HfAsTe in Immm, temperature: 300, mass of: As, mass: 150.0
functional: Boltzmann equation in r2SCAN, with As's mass set to 150
mean width of the phonons, as a share of their frequency, at 300 K by the Boltzmann equation in r2SCAN, with one element's mass changed: 0.31 %
share of the lattice thermal conductivity that is tunnelling between modes at 300 K by the Boltzmann equation in r2SCAN, with one element's mass changed: 0.84 %
share of the heat-carrying phonons' scattering that is by four-phonon collisions at 300 K by the Boltzmann equation in r2SCAN, with one element's mass changed: 10.0 %
free path beyond which half of the heat is carried at 300 K by the Boltzmann equation in r2SCAN, with one element's mass changed: 35.9 nm